Formula	Space group	System	Functional	Share of the lattice thermal conductivity that is tunnelling between modes at 300 K by the Boltzmann equation in r2SCAN+U, with one element's mass changed [%]	Share of the heat-carrying phonons' scattering that is by four-phonon collisions at 300 K by the Boltzmann equation in r2SCAN+U, with one element's mass changed [%]	Free path beyond which half of the heat is carried at 300 K by the Boltzmann equation in r2SCAN+U, with one element's mass changed [nm]	Lattice thermal conductivity along a at 300 K by the Boltzmann equation in r2SCAN+U, with one element's mass changed [W/(m K)]	Lattice thermal conductivity along b at 300 K by the Boltzmann equation in r2SCAN+U, with one element's mass changed [W/(m K)]	Lattice thermal conductivity along c at 300 K by the Boltzmann equation in r2SCAN+U, with one element's mass changed [W/(m K)]
Pt₂TiO₆	P4₂/mnm	temperature: 300, mass of: Pt, mass: 47.9	Boltzmann equation in r2SCAN+U, with Pt's mass set to 47.9	1.59	6.2	69.5	29.76	29.76	38.25